Q: What does r2SCAN+U give for Fe3(AsO4)2(O2)4 in P1, triclinic?
A: The stiffness matrix element C44 is 40.0 GPa, the stiffness matrix element C55 is 21.8 GPa, the stiffness matrix element C66 is 14.7 GPa, the stiffness matrix element C14 is -8.5 GPa, the stiffness matrix element C15 is -9.2 GPa and the stiffness matrix element C16 is 3.2 GPa.

Q: What does MACE-MPA-0 (machine-learned potential) give for ZnPd2Cu in Fm-3m?
A: The atomic volume is 14.0 Å³ per atom.

Q: What does r2SCAN+D3 give for K3B6O10Cl in R3m, rhombohedral?
A: The enthalpy of formation is -2.58 eV per atom.

Q: What does r2SCAN meta-GGA give for Gd2UO6 in P-3m1, trigonal?
A: The maximum atomic magnetic moment μ_max is 6.86 Bohr magnetons, the magnetisation μ0M is 0.00 T and the magnetic energy difference ΔE = E_other − EFM (lowest-energy other order) is -3 meV per magnetic atom.

Q: What does r2SCAN meta-GGA give for Ca2CuO3 in Immm, orthorhombic?
A: The average Bader volume of Ca is 11.4 Å^3, the average Bader volume of Cu is 11.1 Å^3 and the average Bader volume of O is 13.5 Å^3.

Q: What does r2SCAN+rVV10 give for C17H11NO in P-1?
A: The stiffness matrix element C11 is 15.3 GPa, the stiffness matrix element C12 is 10.9 GPa, the stiffness matrix element C13 is 8.2 GPa, the stiffness matrix element C22 is 24.3 GPa, the stiffness matrix element C23 is 10.3 GPa and the stiffness matrix element C33 is 27.6 GPa.

Task: estimate the r2SCAN meta-GGA result for La8AgAu2 in C2/m.
Answer: stiffness matrix element C46 0.9 GPa

Q: What does r2SCAN meta-GGA give for TiTa2Ir9 in P4/mmm, tetragonal?
A: The Vzz at the Ti nucleus is 0.31 ×10²¹ V/m², the asymmetry parameter of the electric field gradient at Ti is 0.00, the absolute value of the nuclear quadrupole coupling constant of titanium is 1.88 MHz, the highest Ti NQR frequency is 0.402 MHz and the asymmetry parameter of the electric field gradient at Ta is 0.00.

Task: estimate the MS0 result for Ga4NAs3 in Cm (at 2.5 GPa).
Answer: DOS within ~0.2 eV of EF 0.031 states/eV per atom

Q: What does r2SCAN meta-GGA give for PbFCl-type HoSF?
A: The constant-volume specific heat (Cv, 298 K) is 0.311 J/(g K).

Q: What does HSE06 hybrid DFT give for LiLa2MoO6 in P2_1/c, monoclinic?
A: The theoretical min. direct gap is 1.64 eV, the density is 6.29 g/cm^3 and the decomposition energy ΔEd (compound minus competing phases) is 28 meV per atom.

Q: What does r2SCAN+rVV10 give for C8H7CuIN3 in P-1, triclinic?
A: The copper 3d occupation number per atom is 9.7, the occupied Cu 3d band centre relative to the VBM is -0.97 eV, the carbon 2p occupation number per atom is 2.5, the occupied C 2p band centre relative to the VBM is -6.33 eV, the nitrogen 2p occupation number per atom is 3.5 and the occupied N 2p band centre relative to the VBM is -6.47 eV.